Calculated properties

Formula & Symmetry & System & Functional & Remark & Result \\
\hline
I41md NbP(001) on I4/mmm Mn3Ga(001) & - & - & r2SCAN+rVV10 & - & shortest distance across 2.51 Å \\
EuMgSi & Pnma & neutral Si vacancy, Si-rich & DFT-r2SCAN & - & unrelaxed formation energy 2.29 eV; change of net moment 2 μB \\
InPd & R-3m & - & DFT-r2SCAN & - & density of states within about 0.4 eV of the Fermi level 0.324 states/eV per atom \\
stannite Cu2ZnGeSe4 & I-42m & +2% biaxial strain in the (001) plane, other dimensions held & DFT-r2SCAN & without LO-TO splitting & highest zone-center phonon frequency 250 cm⁻¹ \\
Ag2CaIn & - & slab cut parallel to the (10-10) plane, ca. 8 Å thick, in the ordered crystal's own setting, outermost Ag sites occupied by Cu & HISS & - & computed band gap 0.00 eV \\
manganese aluminium boride MAB phase & - & - & PBEsol+DMFT & - & largest lasting moment of a d shell in the paramagnet 0.444 μB; largest instantaneous moment of a d shell 1.857 μB; mass enhancement of the quasiparticles 1.598 \\
Cl6CuKV & C2 & - & r2SCAN+SOC & - & spin magnetisation 0.05 T \\
CaLaAuGa & F-43m & - & optB86b-vdW & - & volume 25.1 Å³ per atom \\